Simulation summary

Formula	Symmetry	Method	Remark	Result
Zr3Ir2PtAl3	P-62m	DFT (r2SCAN)	-	unit cell volume (9 atoms) 157.1 Å³; volume per atom 17.46 Å³
TiWMoCo5	Amm2	DFT (r2SCAN)	doubtful	unit cell volume (Z = 2) 197.7 Å³; volume per atom 12.36 Å³
Al₂Cu₄Y	I4/mmm	PET-MAD-S 1.6 (machine-learned potential)	-	unit cell volume (Z = 2) 206.5 Å³
Hg₂Mn₂STe₃	R3m	DFT (r2SCAN)	not the ground state	volume of the conventional unit cell (hexagonal axes) 750.2 Å³; number of formula units Z 3